First-principles data

With SevenNet-0 (machine-learned potential), we obtain for Rb₂CaZn₂S₄ (space group C2/m, No. 12) a ΔE_f of -1.3 eV/atom.

With r²SCAN, we obtain for scandium(III) selenide (space group C2/m, No. 12) a calculated smallest direct band-gap energy E_g,dir of 1.64 eV. As measured, Sc2Se3 (Fddd) has a band gap of 2.13 eV.

Calculations on Ca₃Rh₄Ga₂ (space group C2/m, No. 12) with r²SCAN yield a ⟨V_Bader⟩(Ca) of 14.3 Å^3, a ⟨V_Bader⟩(Rh) of 25.4 Å^3 and a ⟨V_Bader⟩(Ga) of 18.8 Å^3.

With r²SCAN, we obtain for Y₃Rh₂Al₉ (space group Immm, No. 71) a bandwidth of hyperbolic dispersion of 0.00 eV and a mean imaginary dielectric constant ε₂ due to interband transitions at wavelengths of 800 to 2500 nm of 33.

With r2SCAN+U, we obtain for Ni2CrGeO6 (space group P1) a K_0 of 207 GPa.

Calculations on La₂HfRh₃As₄ (space group P-4m2, No. 115) with r²SCAN yield a minimum Rh–As interatomic distance of 2.45 Å, a minimum Hf–As interatomic distance of 2.67 Å and a minimum La–As interatomic distance of 3.22 Å.

Calculations on HfOsSi (space group P-62m) with r²SCAN yield a DOS at the Fermi level (SOC included) of 0.42 per eV per atom and a cohesive energy per atom with spin-orbit coupling (SOC) of 7.04 eV/atom.

With r²SCAN, we obtain for BaPt₂GeBi (space group P2₁/m, No. 11) a ⟨V_Bader⟩(Ba) of 24.5 Å^3, a ⟨V_Bader⟩(Pt) of 25.4 Å^3, a ⟨V_Bader⟩(Ge) of 16.4 Å^3 and a ⟨V_Bader⟩(Bi) of 25.8 Å^3.